{"formula": "MgBeSi2P4", "sg": "I-4", "case": "electrons", "xc": "HSE06 + SOC", "900 K Seebeck coefficient when doped to 1e+18 carriers per cubic centimeter [μV K⁻¹]": -575, "900 K Seebeck coefficient when doped to 1e+19 carriers per cubic centimeter [μV K⁻¹]": -381, "900 K Seebeck coefficient when doped to 1e+20 carriers per cubic centimeter [μV K⁻¹]": -213, "900 K Seebeck coefficient when doped to 1e+21 carriers per cubic centimeter [μV K⁻¹]": -95}
{"formula": "BeZnSn₂As₄", "sg": "I4̄2m, no. 121", "case": "holes", "xc": "HSE06 + SOC", "900 K Seebeck coefficient when doped to 1e+18 carriers per cubic centimeter [μV K⁻¹]": 430, "900 K Seebeck coefficient when doped to 1e+19 carriers per cubic centimeter [μV K⁻¹]": 400, "900 K Seebeck coefficient when doped to 1e+20 carriers per cubic centimeter [μV K⁻¹]": 230, "900 K Seebeck coefficient when doped to 1e+21 carriers per cubic centimeter [μV K⁻¹]": 102}
{"formula": "ZnGaAlSe₄", "sg": "I4̄, no. 82", "case": "holes", "xc": "r2SCAN + SOC", "900 K Seebeck coefficient when doped to 1e+18 carriers per cubic centimeter [μV K⁻¹]": 736, "900 K Seebeck coefficient when doped to 1e+19 carriers per cubic centimeter [μV K⁻¹]": 538, "900 K Seebeck coefficient when doped to 1e+20 carriers per cubic centimeter [μV K⁻¹]": 342, "900 K Seebeck coefficient when doped to 1e+21 carriers per cubic centimeter [μV K⁻¹]": 168}
{"formula": "YCuO3", "sg": "Pbcm", "case": "electrons", "xc": "HSE06 + SOC", "900 K Seebeck coefficient when doped to 1e+18 carriers per cubic centimeter [μV K⁻¹]": -854, "900 K Seebeck coefficient when doped to 1e+19 carriers per cubic centimeter [μV K⁻¹]": -656, "900 K Seebeck coefficient when doped to 1e+20 carriers per cubic centimeter [μV K⁻¹]": -458, "900 K Seebeck coefficient when doped to 1e+21 carriers per cubic centimeter [μV K⁻¹]": -262}
{"formula": "laitakarite (Bi₄Se₃)", "case": "electrons", "xc": "r2SCAN + SOC", "remark": "The undoped crystal's own electrons and holes change the coefficient by 10 μV/K or more up to 10²⁰ per cm³ at 300 K, up to 10²¹ at 600 K and up to 10²¹ at 900 K, and the second set's often at heavier doping and lower temperature too. Those values hang on the overlap, and on giving electrons and holes the same relaxation time. r2SCAN can close a real gap. HSE06 gives these bands no gap", "900 K Seebeck coefficient when doped to 1e+18 carriers per cubic centimeter [μV K⁻¹]": -75, "900 K Seebeck coefficient when doped to 1e+19 carriers per cubic centimeter [μV K⁻¹]": -76, "900 K Seebeck coefficient when doped to 1e+20 carriers per cubic centimeter [μV K⁻¹]": -83, "900 K Seebeck coefficient when doped to 1e+21 carriers per cubic centimeter [μV K⁻¹]": -62}
{"formula": "KCuO", "sg": "I4/mmm, no. 139", "case": "holes", "xc": "r2SCAN + SOC", "remark": "The undoped crystal's own electrons and holes change the coefficient by 10 μV/K or more up to 10¹⁸ per cm³ at 900 K, and the second set's often at heavier doping and lower temperature too. Those values hang on the gap, and on giving electrons and holes the same relaxation time. r2SCAN usually makes a gap too narrow; The holes are so heavy that they may hop rather than move in bands, which the calculation assumes", "900 K Seebeck coefficient when doped to 1e+18 carriers per cubic centimeter [μV K⁻¹]": 769, "900 K Seebeck coefficient when doped to 1e+19 carriers per cubic centimeter [μV K⁻¹]": 592, "900 K Seebeck coefficient when doped to 1e+20 carriers per cubic centimeter [μV K⁻¹]": 394, "900 K Seebeck coefficient when doped to 1e+21 carriers per cubic centimeter [μV K⁻¹]": 194}
{"formula": "delafossite CuRhO₂", "sg": "R3̄m, no. 166", "case": "holes", "xc": "HSE06 + SOC", "900 K Seebeck coefficient when doped to 1e+18 carriers per cubic centimeter [μV K⁻¹]": 848, "900 K Seebeck coefficient when doped to 1e+19 carriers per cubic centimeter [μV K⁻¹]": 650, "900 K Seebeck coefficient when doped to 1e+20 carriers per cubic centimeter [μV K⁻¹]": 452, "900 K Seebeck coefficient when doped to 1e+21 carriers per cubic centimeter [μV K⁻¹]": 254}
{"formula": "calcium hydrogen difluoride (Ca(HF₂)₂)", "sg": "Fddd, no. 70", "case": "electrons", "xc": "HSE06 + SOC", "900 K Seebeck coefficient when doped to 1e+18 carriers per cubic centimeter [μV K⁻¹]": -564, "900 K Seebeck coefficient when doped to 1e+19 carriers per cubic centimeter [μV K⁻¹]": -367, "900 K Seebeck coefficient when doped to 1e+20 carriers per cubic centimeter [μV K⁻¹]": -180}
{"formula": "Mg₂Ga₂S₅", "sg": "P3̄m1, no. 164", "case": "holes", "xc": "HSE06 + SOC", "900 K Seebeck coefficient when doped to 1e+18 carriers per cubic centimeter [μV K⁻¹]": 742, "900 K Seebeck coefficient when doped to 1e+19 carriers per cubic centimeter [μV K⁻¹]": 544, "900 K Seebeck coefficient when doped to 1e+20 carriers per cubic centimeter [μV K⁻¹]": 346, "900 K Seebeck coefficient when doped to 1e+21 carriers per cubic centimeter [μV K⁻¹]": 148}
{"formula": "CoAuS2", "sg": "P63/mmc", "case": "holes", "xc": "r2SCAN + SOC", "remark": "The undoped crystal's own electrons and holes change the coefficient by 10 μV/K or more up to 10¹⁹ per cm³ at 600 K and up to 10²⁰ at 900 K, and the second set's often at heavier doping and lower temperature too. Those values, of which some even have their sign reversed, hang on the gap, and on giving electrons and holes the same relaxation time. r2SCAN usually makes a gap too narrow. HSE06 gives these bands a gap of 1.17 eV", "900 K Seebeck coefficient when doped to 1e+20 carriers per cubic centimeter [μV K⁻¹]": 227, "900 K Seebeck coefficient when doped to 1e+21 carriers per cubic centimeter [μV K⁻¹]": 118}
{"formula": "Ba₂AlTe₄", "sg": "P2₁/m, no. 11", "case": "electrons", "xc": "r2SCAN + SOC", "remark": "The undoped crystal's own electrons and holes change the coefficient by 10 μV/K or more up to 10²¹ per cm³ at 300 K, up to 10²¹ at 600 K and up to 10²¹ at 900 K, and the second set's often at heavier doping and lower temperature too. Those values, of which some even have their sign reversed, hang on the overlap, and on giving electrons and holes the same relaxation time. r2SCAN can close a real gap. HSE06 gives these bands no gap", "900 K Seebeck coefficient when doped to 1e+18 carriers per cubic centimeter [μV K⁻¹]": 0, "900 K Seebeck coefficient when doped to 1e+19 carriers per cubic centimeter [μV K⁻¹]": 0, "900 K Seebeck coefficient when doped to 1e+20 carriers per cubic centimeter [μV K⁻¹]": 0, "900 K Seebeck coefficient when doped to 1e+21 carriers per cubic centimeter [μV K⁻¹]": 6}
{"formula": "silver hexafluorotitanate (Ag₂TiF₆)", "sg": "P4₂/mnm, no. 136", "case": "holes", "xc": "HSE06 + SOC", "remark": "The holes are so heavy that they may hop rather than move in bands, which the calculation assumes", "900 K Seebeck coefficient when doped to 1e+18 carriers per cubic centimeter [μV K⁻¹]": 891, "900 K Seebeck coefficient when doped to 1e+19 carriers per cubic centimeter [μV K⁻¹]": 692, "900 K Seebeck coefficient when doped to 1e+20 carriers per cubic centimeter [μV K⁻¹]": 494, "900 K Seebeck coefficient when doped to 1e+21 carriers per cubic centimeter [μV K⁻¹]": 295}
{"formula": "monoclinic indium(II) selenide", "sg": "C2/m, no. 12", "case": "electrons", "xc": "HSE06 + SOC", "900 K Seebeck coefficient when doped to 1e+18 carriers per cubic centimeter [μV K⁻¹]": -616, "900 K Seebeck coefficient when doped to 1e+19 carriers per cubic centimeter [μV K⁻¹]": -420, "900 K Seebeck coefficient when doped to 1e+20 carriers per cubic centimeter [μV K⁻¹]": -241, "900 K Seebeck coefficient when doped to 1e+21 carriers per cubic centimeter [μV K⁻¹]": -118}
{"formula": "zinc tin diphosphide (ZnSnP₂)", "sg": "P4̄m2, no. 115", "case": "holes", "xc": "r2SCAN + SOC", "remark": "The undoped crystal's own electrons and holes change the coefficient by 10 μV/K or more up to 10¹⁸ per cm³ at 900 K, and the second set's often at heavier doping and lower temperature too. Those values hang on the gap, and on giving electrons and holes the same relaxation time. r2SCAN usually makes a gap too narrow. HSE06 gives these bands a gap of 1.27 eV", "900 K Seebeck coefficient when doped to 1e+18 carriers per cubic centimeter [μV K⁻¹]": 488, "900 K Seebeck coefficient when doped to 1e+19 carriers per cubic centimeter [μV K⁻¹]": 474, "900 K Seebeck coefficient when doped to 1e+20 carriers per cubic centimeter [μV K⁻¹]": 284, "900 K Seebeck coefficient when doped to 1e+21 carriers per cubic centimeter [μV K⁻¹]": 118}
{"formula": "ordered W₀.₅Mo₀.₅Se₂", "sg": "P6̄m2, no. 187", "case": "electrons", "xc": "HSE06 + SOC", "900 K Seebeck coefficient when doped to 1e+18 carriers per cubic centimeter [μV K⁻¹]": -729, "900 K Seebeck coefficient when doped to 1e+19 carriers per cubic centimeter [μV K⁻¹]": -536, "900 K Seebeck coefficient when doped to 1e+20 carriers per cubic centimeter [μV K⁻¹]": -340, "900 K Seebeck coefficient when doped to 1e+21 carriers per cubic centimeter [μV K⁻¹]": -155}
{"formula": "Ca₃Al₃SbSi₂O₁₄", "sg": "P321, no. 150", "case": "electrons", "xc": "r2SCAN + SOC", "900 K Seebeck coefficient when doped to 1e+18 carriers per cubic centimeter [μV K⁻¹]": -554, "900 K Seebeck coefficient when doped to 1e+19 carriers per cubic centimeter [μV K⁻¹]": -357, "900 K Seebeck coefficient when doped to 1e+20 carriers per cubic centimeter [μV K⁻¹]": -172}
{"formula": "Th₂B₂C₃", "sg": "Pnnm, no. 58", "case": "electrons", "xc": "r2SCAN + SOC", "remark": "The undoped crystal's own electrons and holes change the coefficient by 10 μV/K or more up to 10²¹ per cm³ at 300 K, up to 10²¹ at 600 K and up to 10²¹ at 900 K, and the second set's often at heavier doping and lower temperature too. Those values hang on the overlap, and on giving electrons and holes the same relaxation time. r2SCAN can close a real gap. HSE06 gives these bands no gap", "900 K Seebeck coefficient when doped to 1e+18 carriers per cubic centimeter [μV K⁻¹]": -33, "900 K Seebeck coefficient when doped to 1e+19 carriers per cubic centimeter [μV K⁻¹]": -33, "900 K Seebeck coefficient when doped to 1e+20 carriers per cubic centimeter [μV K⁻¹]": -34, "900 K Seebeck coefficient when doped to 1e+21 carriers per cubic centimeter [μV K⁻¹]": -35}
{"formula": "ordered AgIn₀.₅Ga₀.₅Se₂", "sg": "I4̄, no. 82", "case": "electrons", "xc": "r2SCAN + SOC", "remark": "The undoped crystal's own electrons and holes change the coefficient by 10 μV/K or more up to 10¹⁸ per cm³ at 900 K, and the second set's often at heavier doping and lower temperature too. Those values hang on the gap, and on giving electrons and holes the same relaxation time. r2SCAN usually makes a gap too narrow. HSE06 gives these bands a gap of 1.15 eV", "900 K Seebeck coefficient when doped to 1e+18 carriers per cubic centimeter [μV K⁻¹]": -296, "900 K Seebeck coefficient when doped to 1e+19 carriers per cubic centimeter [μV K⁻¹]": -166}
{"formula": "Ba₃TiO₅", "sg": "I4/mcm, no. 140", "case": "holes", "xc": "r2SCAN + SOC", "900 K Seebeck coefficient when doped to 1e+18 carriers per cubic centimeter [μV K⁻¹]": 823, "900 K Seebeck coefficient when doped to 1e+19 carriers per cubic centimeter [μV K⁻¹]": 624, "900 K Seebeck coefficient when doped to 1e+20 carriers per cubic centimeter [μV K⁻¹]": 426, "900 K Seebeck coefficient when doped to 1e+21 carriers per cubic centimeter [μV K⁻¹]": 225}
{"formula": "C₈H₈Cl₂N₄Zn", "sg": "Ccce, no. 68", "case": "holes", "xc": "r2SCAN + SOC", "900 K Seebeck coefficient when doped to 1e+18 carriers per cubic centimeter [μV K⁻¹]": 762, "900 K Seebeck coefficient when doped to 1e+19 carriers per cubic centimeter [μV K⁻¹]": 564, "900 K Seebeck coefficient when doped to 1e+20 carriers per cubic centimeter [μV K⁻¹]": 366, "900 K Seebeck coefficient when doped to 1e+21 carriers per cubic centimeter [μV K⁻¹]": 166}
{"formula": "ordered In₀.₂₅Ga₀.₇₅As", "sg": "P4̄3m, no. 215", "case": "electrons", "xc": "HSE06 + SOC", "900 K Seebeck coefficient when doped to 1e+18 carriers per cubic centimeter [μV K⁻¹]": -294, "900 K Seebeck coefficient when doped to 1e+19 carriers per cubic centimeter [μV K⁻¹]": -141}
{"formula": "Ca₃BiSb", "sg": "Pmmn, no. 59", "case": "holes", "xc": "HSE06 + SOC", "900 K Seebeck coefficient when doped to 1e+18 carriers per cubic centimeter [μV K⁻¹]": 306, "900 K Seebeck coefficient when doped to 1e+19 carriers per cubic centimeter [μV K⁻¹]": 347, "900 K Seebeck coefficient when doped to 1e+20 carriers per cubic centimeter [μV K⁻¹]": 175, "900 K Seebeck coefficient when doped to 1e+21 carriers per cubic centimeter [μV K⁻¹]": 63}
{"formula": "Sr₅Si₂N₆", "sg": "C2/c, no. 15", "case": "holes", "xc": "r2SCAN + SOC", "900 K Seebeck coefficient when doped to 1e+18 carriers per cubic centimeter [μV K⁻¹]": 710, "900 K Seebeck coefficient when doped to 1e+19 carriers per cubic centimeter [μV K⁻¹]": 512, "900 K Seebeck coefficient when doped to 1e+20 carriers per cubic centimeter [μV K⁻¹]": 315, "900 K Seebeck coefficient when doped to 1e+21 carriers per cubic centimeter [μV K⁻¹]": 132}
{"formula": "SrIn₂P₂", "sg": "P6₃/mmc, no. 194", "case": "electrons", "xc": "r2SCAN + SOC", "remark": "The undoped crystal's own electrons and holes change the coefficient by 10 μV/K or more up to 10¹⁸ per cm³ at 900 K, and the second set's often at heavier doping and lower temperature too. Those values hang on the gap, and on giving electrons and holes the same relaxation time. r2SCAN usually makes a gap too narrow. HSE06 gives these bands a gap of 1.03 eV", "900 K Seebeck coefficient when doped to 1e+18 carriers per cubic centimeter [μV K⁻¹]": -601, "900 K Seebeck coefficient when doped to 1e+19 carriers per cubic centimeter [μV K⁻¹]": -454, "900 K Seebeck coefficient when doped to 1e+20 carriers per cubic centimeter [μV K⁻¹]": -287, "900 K Seebeck coefficient when doped to 1e+21 carriers per cubic centimeter [μV K⁻¹]": -133}
{"formula": "CaYCuTe₂Se", "sg": "Cmcm, no. 63", "case": "holes", "xc": "HSE06 + SOC", "900 K Seebeck coefficient when doped to 1e+18 carriers per cubic centimeter [μV K⁻¹]": 559, "900 K Seebeck coefficient when doped to 1e+19 carriers per cubic centimeter [μV K⁻¹]": 376, "900 K Seebeck coefficient when doped to 1e+20 carriers per cubic centimeter [μV K⁻¹]": 207, "900 K Seebeck coefficient when doped to 1e+21 carriers per cubic centimeter [μV K⁻¹]": 84}
{"formula": "Sr₆TiO₈", "sg": "Fm3̄m, no. 225", "case": "electrons", "xc": "r2SCAN + SOC", "900 K Seebeck coefficient when doped to 1e+18 carriers per cubic centimeter [μV K⁻¹]": -808, "900 K Seebeck coefficient when doped to 1e+19 carriers per cubic centimeter [μV K⁻¹]": -609, "900 K Seebeck coefficient when doped to 1e+20 carriers per cubic centimeter [μV K⁻¹]": -411, "900 K Seebeck coefficient when doped to 1e+21 carriers per cubic centimeter [μV K⁻¹]": -218}
{"formula": "CaAg₂SnS₄", "sg": "I4̄2m, no. 121", "case": "electrons", "xc": "r2SCAN + SOC", "900 K Seebeck coefficient when doped to 1e+18 carriers per cubic centimeter [μV K⁻¹]": -478, "900 K Seebeck coefficient when doped to 1e+19 carriers per cubic centimeter [μV K⁻¹]": -284, "900 K Seebeck coefficient when doped to 1e+20 carriers per cubic centimeter [μV K⁻¹]": -119}
{"formula": "MgHg2Se3", "sg": "Imm2", "case": "electrons", "xc": "HSE06 + SOC", "900 K Seebeck coefficient when doped to 1e+18 carriers per cubic centimeter [μV K⁻¹]": -342, "900 K Seebeck coefficient when doped to 1e+19 carriers per cubic centimeter [μV K⁻¹]": -166}
{"formula": "zinc polonide (ZnPo)", "sg": "F4̄3m, no. 216", "case": "holes", "xc": "HSE06 + SOC", "900 K Seebeck coefficient when doped to 1e+18 carriers per cubic centimeter [μV K⁻¹]": -51, "900 K Seebeck coefficient when doped to 1e+19 carriers per cubic centimeter [μV K⁻¹]": 36, "900 K Seebeck coefficient when doped to 1e+20 carriers per cubic centimeter [μV K⁻¹]": 164}
{"formula": "Ag₂HgSnSe₂S₂", "sg": "C2, no. 5", "case": "electrons", "xc": "r2SCAN + SOC", "remark": "The undoped crystal's own electrons and holes change the coefficient by 10 μV/K or more up to 10¹⁸ per cm³ at 600 K and up to 10¹⁹ at 900 K, and the second set's often at heavier doping and lower temperature too. Those values hang on the gap, and on giving electrons and holes the same relaxation time. r2SCAN usually makes a gap too narrow. HSE06 gives these bands a gap of 0.74 eV", "900 K Seebeck coefficient when doped to 1e+18 carriers per cubic centimeter [μV K⁻¹]": -99, "900 K Seebeck coefficient when doped to 1e+19 carriers per cubic centimeter [μV K⁻¹]": -123, "900 K Seebeck coefficient when doped to 1e+20 carriers per cubic centimeter [μV K⁻¹]": -76}
{"formula": "Ba₂Ca₂BiAsO", "sg": "I4mm, no. 107", "case": "electrons", "xc": "HSE06 + SOC", "900 K Seebeck coefficient when doped to 1e+18 carriers per cubic centimeter [μV K⁻¹]": -74, "900 K Seebeck coefficient when doped to 1e+19 carriers per cubic centimeter [μV K⁻¹]": -248, "900 K Seebeck coefficient when doped to 1e+20 carriers per cubic centimeter [μV K⁻¹]": -126}
{"formula": "Mg₂InSbN₄", "sg": "Pmn2₁, no. 31", "case": "holes", "xc": "r2SCAN + SOC", "900 K Seebeck coefficient when doped to 1e+18 carriers per cubic centimeter [μV K⁻¹]": 810, "900 K Seebeck coefficient when doped to 1e+19 carriers per cubic centimeter [μV K⁻¹]": 612, "900 K Seebeck coefficient when doped to 1e+20 carriers per cubic centimeter [μV K⁻¹]": 415, "900 K Seebeck coefficient when doped to 1e+21 carriers per cubic centimeter [μV K⁻¹]": 228}